DFT results

compound & symmetry & case & functional & remark & result \\
\hline
SrNb2O6 & P-31m & - & DFT-r2SCAN & - & mean Bader charge (Sr) 1.72 e; mean Bader charge (Nb) 2.86 e; mean Bader charge (O) -1.24 e \\
La2CrGa6 & Fm-3m & - & DFT-r2SCAN & - & quadrupole coupling size (Cr) 1.93 MHz; highest NQR line (Cr) 0.964 MHz; field gradient Vzz (Ga) -1.67 ×10²¹ V/m²; field gradient's asymmetry (Ga) 0.03; quadrupole coupling size (Ga) 6.89 MHz; highest NQR line (Ga) 3.44 MHz \\
rhombohedral NaCaTiNbO6 & R3 & - & DFT-PBEsol & - & shear modulus 64 GPa; Young's modulus 166 GPa \\
MgBeSn2P4 & I-4 & (110) surface, ending in P over MgSn, from the bulk band edges & DFT-r2SCAN & - & surface ionization energy 5.20 eV \\
orthorhombic BaSrY4O8 & Pmc2_1 & - & DFT-r2SCAN & - & elastic constant (C11) 270 GPa; elastic constant (C12) 86.3 GPa; elastic constant (C13) 70.8 GPa; elastic constant (C22) 215 GPa; elastic constant (C23) 72.8 GPa; elastic constant (C33) 183 GPa \\
triclinic Ba2Cu2NiF12 & P-1 & temperature: 600 K & r2SCAN+U & - & frequency below which heat is carried in 100 nm grains (50%) 49 cm-1; frequency below which heat is carried in 100 nm grains (90%) 236 cm-1 \\
rhombohedral CaNi4O8 & R-3m & interstitial O & r2SCAN+U & - & binding energy of one added O atom -0.48 eV; volume that one added O atom takes up 3.6 Å³; change of the cell's net moment with one O atom added 0.00 μB; size of the change of volume on adding one O atom 3.6 Å³ \\
monoclinic FeAsO4 & P21/c & - & r2SCAN+U & - & distance to the next valence band of its spin 0.00 eV \\
orthorhombic CaMnTa2N4 & Cmcm & - & DFT-r2SCAN & - & volume 11.4 Å³/atom \\
Cd (0001) on top of NaCl (110) & - & - & r2SCAN+rVV10 & - & spacing 3.23 Å \\
tetragonal Ag2MgGeS4 & I-4 & temperature: 300 K & DFT-r2SCAN & - & frequency below which heat is carried in 100 nm grains (50%) 38 cm-1; frequency below which heat is carried in 100 nm grains (90%) 200 cm-1 \\
orthorhombic Mg2Pt3Au3 & Pmmm & - & DFT-r2SCAN & - & energy of formation -0.55 eV/atom \\
orthorhombic BaSr3Pb2 & Pmc2_1 & - & DFT-r2SCAN & - & field gradient Vzz (Ba) 5.35 ×10²¹ V/m²; field gradient's asymmetry (Ba) 0.35; quadrupole coupling size (Ba) 30.5 MHz; highest NQR line (Ba) 15.6 MHz \\
monoclinic Rb2TiSb2Se6 & C2/m & - & r2SCAN+rVV10 & - & electron mass (along a) 1.6 m_e; electron mass (along b) 2.3 m_e \\
tetragonal NaPb2AcSe4 & I4/mmm & - & r2SCAN shifted to the HSE06 gap+SOC & - & refractive index at 589 nm (across c) 3.96; refractive index at 589 nm (along c) 4.05 \\
hexagonal CsLuO2 & P6_3/mmc & - & DD-RSH-CAM & - & calculated band gap by DD-RSH-CAM 5.34 eV \\
BaIrSbO6 & P312 & (10-10) surface, ending in half a plane of BaO2 over Ir, from the bulk band edges & DFT-r2SCAN & - & surface ionization energy 4.59 eV \\
triclinic C12H5Cl5 & P-1 & - & r2SCAN+SOC & - & valence spin splitting 0.00 meV; valence spin splitting coefficient α 0.00 eV Å; conduction spin splitting 0.00 meV; conduction spin splitting coefficient α 0.00 eV Å \\
Sc3PdO & I4/mcm & - & DFT-r2SCAN & - & nearest neighbours (Sc–O) 2.21 Å; nearest neighbours (Sc–Pd) 2.75 Å \\
tetragonal Mg4TeSe3 & I-42m & - & r2SCAN+rVV10 & - & energy of formation -1.33 eV/atom \\
orthorhombic Sr2Cu2FeAlO7 & Ima2 & - & r2SCAN+U & - & hole mass (along b) 2.8 m_e; hole mass (along c) 3.1 m_e \\
hexagonal CaAgSn & P-6m2 & - & DFT-r2SCAN & metallic, and in good metals electrons carry most of the heat & bulk over shear modulus 1.58; longitudinal sound speed 4.01 km/s; transverse sound speed 2.35 km/s; mean sound speed 2.61 km/s; Debye temperature 267 K; minimum lattice thermal conductivity 0.57 W/(m K) \\
MgIn4Sn & P-6m2 & - & DFT-r2SCAN & - & density 6.53 g/cm³ \\
orthorhombic SrCaHf2O6 & Imm2 & - & DFT-HSE06 & - & calculated least direct gap 5.76 eV \\
hexagonal Ca2ZrO3 & P6_3/mmc & - & DFT-r2SCAN & - & density 4.71 g/cm³; energy above competing phases 80 meV/atom; cohesive energy 6.10 eV/atom \\
orthorhombic PtSi (100) grown on cubic BaF2 (110) & - & - & r2SCAN+rVV10 & - & shortest distance across 1.69 Å; interface dipole 2.47 eV \\
orthorhombic ZnGeO3 (zinc metagermanate) & Pnma & - & DFT-r2SCAN & - & lattice thermal conductivity along a at 300 K by the Boltzmann equation in r2SCAN 7.21 W/(m K); lattice thermal conductivity along b at 300 K by the Boltzmann equation in r2SCAN 7.14 W/(m K); lattice thermal conductivity along c at 300 K by the Boltzmann equation in r2SCAN 6.47 W/(m K); free path beyond which half of the heat is carried at 300 K by the Boltzmann equation in r2SCAN 30.8 nm; mean lattice thermal conductivity with one isotope of each element at 300 K by the Boltzmann equation in r2SCAN 7.06 W/(m K); share of the heat-carrying phonons' scattering that is by four-phonon collisions at 300 K by the Boltzmann equation in r2SCAN 14.0 % \\
orthorhombic CdZn4Se4S & Imm2 & Se monovacancy, Wyckoff 4d, x = 0, y = 0.3, z = 0.27 & DFT-HSE06 & further charges may be stable & transition level above valence band (+2/0) 1.54 eV; transition level below conduction band (+2/0) 0.76 eV \\
trigonal BaMg2Bi2 & P-3m1 & temperature: 900, bands: hse06, carriers: holes, doping: 19 & phonons at Γ and the response to a field (r2SCAN) & - & static permittivity, as AMSET was given it 16.4; polar phonon's effective energy 18 meV \\
orthorhombic ZrNiGa2 & Cmcm & - & DFT-r2SCAN & - & resistivity times mean free path along worst axis 23.9 ×10⁻¹⁶ Ω m² \\
MoSi2N4 on BiTeI & - & - & HSE06 with r2SCAN's spin-orbit shift & - & calculated upper sheet's gap 2.40 eV \\
orthorhombic LaSc5Ru6 & Immm & - & DFT-r2SCAN & - & resistivity times mean free path along worst axis 21.5 ×10⁻¹⁶ Ω m² \\